DFT results

At the r²SCAN+rVV10 level, GdCsSe$_{4}$ (P4/nbm) shows a band centre from the valence band top (filled shells, Se 4p) of -3.05 eV.

At the r²SCAN+rVV10 level, KBiSe2 (R-3m) shows a band centre from the valence band top (filled shells, Se 4p) of -1.49 eV.

According to r2SCAN, MgCu$_{2}$SiSe$_{2}$S$_{2}$ (C2) has a band centre from the valence band top (filled shells, S 3p) of -4.27 eV.

At the r²SCAN+rVV10 level, SnSrBa$_{2}$Se$_{4}$ (P2/m) shows a band centre from the valence band top (filled shells, Se 4p) of -1.71 eV.

According to r²SCAN+rVV10, tetradymite-type Bi2Te2Se (R-3m) has a band centre from the valence band top (filled shells, Te 5p) of -2.23 eV, an electrons per atom (filled shells, Se 4p) of 4.6 and a band centre from the valence band top (filled shells, Se 4p) of -2.56 eV.

At the r2SCAN level, Np$_{2}$PdBaS$_{4}$ (Cmcm) shows a band centre from the valence band top (filled shells, Np 5f) of -0.74 eV, an electrons per atom (filled shells, S 3p) of 4.7 and a band centre from the valence band top (filled shells, S 3p) of -3.91 eV.

At the r²SCAN+rVV10 level, Ba2GdGaS5 (P-1) shows a band centre from the valence band top (filled shells, Ga 4s) of -7.52 eV, an electrons per atom (filled shells, Ga 4p) of 1.8, an electrons per atom (filled shells, S 3p) of 5.0 and a band centre from the valence band top (filled shells, S 3p) of -1.56 eV.

At the r²SCAN+rVV10 level, Sn$_{2}$Ba$_{3}$As$_{4}$ (P2$_{1}$/c) shows a band centre from the valence band top (filled shells, As 4s) of -9.80 eV, an electrons per atom (filled shells, As 4p) of 4.4 and a band centre from the valence band top (filled shells, As 4p) of -1.57 eV.

According to r²SCAN+rVV10, Bi$_{3}$CeK$_{3}$S$_{8}$ (R$\bar{3}$m) has a band centre from the valence band top (filled shells, Bi 6s) of -9.40 eV, an electrons per atom (filled shells, Bi 6p) of 2.1, an electrons per atom (filled shells, S 3p) of 4.8 and a band centre from the valence band top (filled shells, S 3p) of -1.57 eV.

At the r2SCAN level, PuAuBaS$_{3}$ (Cmcm) shows a band centre from the valence band top (filled shells, Pu 5f) of -0.95 eV, an electrons per atom (filled shells, S 3p) of 4.8 and a band centre from the valence band top (filled shells, S 3p) of -3.52 eV.

According to r2SCAN, LiNiPaSe3 (P2_1/m) has a band centre from the valence band top (filled shells, Se 4p) of -3.36 eV.